Simulation summary

An Al interstitial defect in ThFeAsN (P4/nmm, tetragonal) was studied in r2SCAN (remark: may include the filling of a band), where its Al binding energy (one added atom) equals -2.43 eV and its intercalation voltage for one added Al atom equals -0.81 V.